formula, space group, case, functional, remark, result, experiment
HfO2 (hafnium(IV) oxide), Pbcn, -, DFT (r2SCAN), -, bulk modulus 191 GPa, "HfO2 (PbCl2 type, Pnma): bulk modulus 340 GPa"
Cl9Cs3Pu2Sr, P-3m1, -, hybrid DFT (HSE06), -, computed band gap 1.10 eV, -
Cu2Pd2Sc, C2/m, -, DFT (r2SCAN), -, wavelength (dip in reflectance) 410 nm; reflectance (dip in reflectance) 46 %, -
ordered TlAs0.5P0.5, I-42d, -, hybrid DFT (HSE06), -, computed band gap 0.00 eV, -
Nb3Se2, I4/mmm, -, r2SCAN+rVV10, -, shear modulus 46 GPa; Young's modulus 116 GPa, -
FLa23O47Tc, Pm, -, DFT (r2SCAN), the magnetic order is undecided, net magnetic moment 0.04 μB per atom, -
FeNbO6Pb2, Fm-3m, [110] axis strained uniaxially by +1.6%, MVS, not the ground state, largest spin moment on one atom 4.158 μB, "unstrained PbFe0.5Nb0.5O3 (alloy, rhombohedral perovskite, R3): ordered moment 2.55 μB (polycrystal, for Fe, 4.2 K, neutron diffraction)"
BeSe2Te2Zn3, Pmm2, -, DFT-PBEsol, -, volume 23.6 Å³ per atom, -
Cr2S5Y2, P21/m, -, r2SCAN+rVV10, -, computed band gap 0.51 eV, -
HfNi2ScSn2, P3m1, -, DFT (r2SCAN), -, interband ε2 (3 eV) 14; interband ε2 (5 eV) 11, -
half-Heusler GaLiSi, -, electrons in the conduction band, HSE06 with spin–orbit coupling, -, "highest power factor over relaxation time (with a coefficient of at least 100 microvolt per K, 600 K) 35 ×10¹⁰ W/(m K² s)", -
Ag3PSe4, I-42m, electrons in the conduction band, r2SCAN with spin–orbit coupling, "The undoped crystal's own electrons and holes change the coefficient by 10 μV/K or more up to 10¹⁸ per cm³ at 900 K, and the second set's often at heavier doping and lower temperature too. Those values hang on the gap, and on giving electrons and holes the same relaxation time. r2SCAN usually makes a gap too narrow. HSE06 gives these bands a gap of 1.29 eV", "highest power factor over relaxation time (with a coefficient of at least 100 microvolt per K, 600 K) 3.5 ×10¹⁰ W/(m K² s)", -